Simulation summary

Q: What does HSE06 hybrid DFT give for YP₁₂I₃ in No. 2?
A: The theoretical direct band gap is 0.53 eV.